DFT results

According to r2SCAN+rVV10, C14H14MnN2O5S2 (C2/c, no. 15) has a mean Bader basin volume (N) of 13.9 Å³, a mean Bader basin volume (H) of 5.4 Å³, a mean Bader basin volume (Mn) of 10.1 Å³, a mean Bader basin volume (C) of 9.6 Å³, a mean Bader basin volume (O) of 16.6 Å³ and a mean Bader basin volume (S) of 25.0 Å³.
According to HSE06 hybrid DFT, GaSn2CuO4 (C2/m, no. 12) (uniaxially strained by +3% along [001], zero transverse strain) (remark: without LO-TO splitting) has a top optical phonon of 627 cm⁻¹.
According to DFT (PBEsol), Hf2Ir2BiSb (P-4m2) (remark: without LO-TO splitting) has a top optical phonon of 190 cm⁻¹.
At the r2SCAN+rVV10 level, tetragonal CoSn2(101) deposited on cubic TiC(100) shows a work of separation of 1.60 J/m², a shortest distance across of 1.82 Å and a contact potential of -0.231 eV.
At the r2SCAN meta-GGA level, Y2ScPd3 (P-3m1) shows a permittivity at 633 nm (ε1) of -6.6 and a permittivity at 633 nm (ε2) of 8.0.
According to r2SCAN+U and HSE06, MoSr4O6 (C2/c, no. 15) has a strongest infrared line of 261 cm-1, a strongest infrared line's intensity of 1155 km/mol, a total infrared intensity of 8311 km/mol and a highest polar longitudinal frequency of 593 cm-1.
According to r2SCAN meta-GGA, the (0001) surface of Cr2GaN (P63/mmc) (ending in half a plane of Ga over Cr) has an outer atoms move out from slab middle (Ga) of 0.04 Å.
At the r2SCAN+rVV10 level, ZrLa4P5 (I4, no. 79) shows a field gradient Vzz (La) of 4.38 ×10²¹ V/m², a field gradient's asymmetry (La) of 0.23, a quadrupole coupling size (La) of 21.8 MHz, a highest NQR line (La) of 4.65 MHz, a field gradient Vzz (Zr) of 8.26 ×10²¹ V/m² and a field gradient's asymmetry (Zr) of 0.00.
According to r2SCAN meta-GGA, NiSi(100)/Si(111) interface with Ga substituted for Si (areal density 1.3 × 10¹⁴ cm⁻²) (remark: an idealized interface; this method failed its lab check) has a shift of the electron barrier (doped less clean) of 0.08 eV.
At the r2SCAN+rVV10 level, cubic LaS(100) deposited on cubic Na(110), lattice match 4 shows a work of separation of 0.452 J/m², a shortest distance across of 2.91 Å and a contact potential of -0.901 eV.
According to r2SCAN + SOC, mobile holes (h⁺) in SrAlO4B (Pccn, no. 56) (remark: The holes are so heavy that they may hop rather than move in bands, which the calculation assumes) has a Seebeck coefficient at 900 K (doping 1e+18 per cm³) of 816 μV/K, a Seebeck coefficient at 900 K (doping 1e+19 per cm³) of 618 μV/K, a Seebeck coefficient at 900 K (doping 1e+20 per cm³) of 419 μV/K and a Seebeck coefficient at 900 K (doping 1e+21 per cm³) of 217 μV/K.
At the r2SCAN meta-GGA level, InMg (R-3m, no. 166) shows a states at the Fermi level per eV per atom of its element (In 5s) of 0.10 and a states at the Fermi level per eV per atom of its element (In 5p) of 0.44.
According to r2SCAN+rVV10 and r2SCAN, Ga3AsSe3 (Cm, no. 8) has a largest longitudinal e of 0.26 C/m², a largest longitudinal d of 3.6 pC/N, a largest shear d of 6.9 pC/N, a size of hydrostatic d of 2.4 pC/N, a largest longitudinal g of 34.6 mV m/N and a largest thickness coupling k2 of 0.8 %.
According to r2SCAN meta-GGA, PdMgSrGe2 (I-4m2, no. 119) has a states at the Fermi level of 0.30 per eV per atom.
At the DFT (PBEsol) level, a Fe2SrNAs(100) slab (Cmcm, no. 63) (3.9 Å thick film) shows a mean distance to the nearest neighbour of 1.996 Å, a distance between the film's outermost nuclei of 2.481 Å and a shortest distance between two atoms of 1.676 Å.
At the HSE06 hybrid DFT level, an aluminum dopant on a zinc site in brannerite-type V2ZnO6 (C2/m, no. 12) (remark: further charges may be stable) shows a transition level above valence band (+1/0) of 2.52 eV and a transition level below conduction band (+1/0) of 1.47 eV.
At the HSE06 hybrid DFT level, Be3Zn2MgAs3H3 (R3, no. 146) shows a calculated band gap of 0.00 eV.
At the r2SCAN+rVV10 level, C12H12MnN10O2S2 (P21/c, no. 14) shows an energy above hull of 224 meV/atom, a cohesive energy of 4.85 eV/atom and a density of 1.72 g/cm³.
At the r2SCAN meta-GGA level, Ga4InP5 (R3m, no. 160) (in the unit cell of InGa4As5) shows a calculated smallest direct gap of 0.879 eV.
At the r2SCAN meta-GGA level, an IrKSeS(0001) slab (P-3m1, no. 164) (remark: may be polar) shows a surface energy of 0.60 J/m².
According to r2SCAN with HSE06 band edges, a hafnium monovacancy in orthorhombic HfSrO3 (Pnma, no. 62) (remark: further charges may be stable) has a unpaired electrons (charge +3) of 1, a unpaired electrons (charge 0) of 0.00, a unpaired electrons (charge -3) of 1 and a unpaired electrons (charge -4) of 0.00.
At the r2SCAN meta-GGA level, UAc2O6 (Immm, no. 71) shows an electron density of states mass of 14 m_e, an effective density of conduction states at 300 K of 1.4e+21 per cm³, a distance to the next conduction band of 0.41 eV, a hole mass of 2.4 m_e, a hole density of states mass of 8.2 m_e and an effective density of valence states at 300 K of 5.9e+20 per cm³.
At the r2SCAN+rVV10 level, CaK4Cl6 (R-3c, no. 167) shows an energy of formation of -2.44 eV per atom.
According to r2SCAN meta-GGA, Au2KFr (Amm2, no. 38) has a hole mass (along c) of 0.32 m_e, a hole mass (along b) of 0.59 m_e and a hole mass (along a) of 0.78 m_e.
At the PBEsol+DMFT at 300 K with a fixed double counting level, Al6FeCrZrHf3 (P3m1, no. 156) (double counting: fixed, bands: pbesol, kelvin: 300) shows a magnetic ions' share of the states at the poorer edge of the gap by DMFT, taken as 0 if there is no gap or a wide band sets it of 0.00 %.
At the r2SCAN+rVV10 level, C16H18N4Na2O12V2 (P-1, no. 2) shows an electrons per atom (filled shells, N 2p) of 3.4, a band centre from the valence band top (filled shells, N 2p) of -4.78 eV, an electrons per atom (filled shells, H 1s) of 0.5 and a band centre from the valence band top (filled shells, H 1s) of -6.43 eV.
At the BEEF-vdW level, SrRbCl3 (P4/mbm, no. 127) (remark: doubtful) shows a hole mass (harmonic mean over directions) of 1.921 m_e.
According to r2SCAN meta-GGA, Nb4Ta5Hf (P4/mmm, no. 123) has an interband ε2 (0.5 eV) of 117, an interband ε2 (0.75 eV) of 48, an interband ε2 (1 eV) of 22, an interband ε2 (1.25 eV) of 15, an interband ε2 (1.5 eV) of 11 and an interband ε2 (2 eV) of 9.8.
At the r2SCAN + SOC level, free carriers (electrons) in TiCs2F6 (Fm-3m, no. 225) (remark: The electrons are so heavy that they may hop rather than move in bands, which the calculation assumes) shows a highest power factor over relaxation time (300 K) of 2.3 ×10¹⁰ W/(m K² s), a highest power factor over relaxation time (600 K) of 1.3 ×10¹⁰ W/(m K² s) and a highest power factor over relaxation time (900 K) of 0.89 ×10¹⁰ W/(m K² s).
At the PET-OMat-S (machine-learned potential) level, ZnAg2SiTe4 (I-4, no. 82) shows a bulk modulus of 41 GPa.
At the DFT (PBEsol) level, TiHf2GeO8 (C222, no. 21) (in the unit cell of Hf2SnGeO8) (remark: doubtful: two programs disagree under PBEsol) shows a lowest optical phonon at the zone centre (negative if imaginary) of 45.24 cm⁻¹.
At the r2SCAN+rVV10 level, rock-salt ErSb (Fm-3m) shows a reflectance (450 nm) of 38 %, a reflectance (550 nm) of 39 %, a reflectance (633 nm) of 39 % and a reflectance (650 nm) of 40 %.